DFT results

DFT (r2SCAN) predicts that LiZrCoGe (F-43m) has an E_hull of 30 meV per atom, a cohesive energy Ec of 4.47 eV atom⁻¹ and a calculated density of 7.03 g/cm^3.
r2SCAN+rVV10 predicts that Cs3AcPu2Se6 (C2/m) has an E_hull of 9 meV per atom, a cohesive energy Ec of 4.40 eV atom⁻¹, a calculated density of 6.24 g/cm^3 and a SOC-corrected formation energy of -1.899 eV atom⁻¹.
r2SCAN+rVV10 predicts that Rb2PdBr4Cl2 (I4/mmm) has an E_hull of 4 meV per atom, a cohesive energy Ec of 2.89 eV atom⁻¹ and a calculated density of 4.24 g/cm^3.
r2SCAN+U+rVV10 predicts that Mn5VCl12 (C2/m) has an E_hull of 0.0 meV per atom and a calculated density of 3.06 g/cm^3.
r2SCAN+U+rVV10 predicts that RbK2MnCl6 (P21/c) has an E_hull of 53 meV per atom and a calculated density of 2.51 g/cm^3.
r2SCAN+rVV10 gives Fr2AuCl4 (P4/mmm) an E_hull of 83 meV per atom, a calculated density of 4.78 g/cm^3 and a SOC-corrected formation energy of -1.492 eV atom⁻¹.
r2SCAN+rVV10 predicts that Na3AuCl6 (P21/c) has an E_hull of 44 meV per atom, a cohesive energy Ec of 2.96 eV atom⁻¹, a calculated density of 3.33 g/cm^3 and a SOC-corrected formation energy of -1.460 eV atom⁻¹.
r2SCAN+U gives Sr4Mn2O7 (P21/c) an E_hull of 0.0 meV per atom and a calculated density of 5.16 g/cm^3.
r2SCAN+U predicts that MnSO4 (Pnma) has an E_hull of 0.0 meV per atom and a calculated density of 3.36 g/cm^3. Experimentally, MnSO4 (α, Cmcm) has a density of 3.46 g/cm³ (X-ray density, from lattice constants).
r2SCAN+U predicts that Na2CoV2O4F6·2H2O (P21/c) has an E_hull of 0.0 meV per atom and a calculated density of 3.17 g/cm^3.
DFT (r2SCAN) predicts that CuInZrSe3 (Cmcm) has an E_hull of 51 meV per atom, a cohesive energy Ec of 4.23 eV atom⁻¹ and a calculated density of 5.98 g/cm^3.
r2SCAN+U predicts that RbK4Np3O12 (I4/mmm) has an E_hull of 38 meV per atom and a calculated density of 5.63 g/cm^3.